NaPCO [R-3] by PBEsol → conventional cell volume (hexagonal axes, Z = 18) 1157 Å³
ordered Si0.5Ge0.5 [P-6m2] by optB88-vdW → unit cell volume (4 atoms) 88.67 Å³
K2PbCl4 (potassium lead chloride) [C2/m] by r2SCAN → conventional cell volume 438.3 Å³, number of atoms in the cell 14
Sr3TeO6 [P21/c] by PBE → volume of the unit cell (Z = 2) 306.4 Å³, volume per atom 15.32 Å³
perovskite YGaO3 by PET-OMAD-S (machine-learned potential) → unit cell volume 218.6 Å³, number of atoms in the cell 20
TlInI2 (thallium indium iodide) [R-3m] by HSE06+D3 → cell volume (hexagonal axes) 486.0 Å³, number of formula units Z 3
Al2NP [P3m1] by HSE06 → cell volume 59.59 Å³, number of atoms in the cell 4
intermetallic Ta2Ti3Mn [R-3m] by r2SCAN → unit cell volume (hexagonal axes, 18 atoms) 287.5 Å³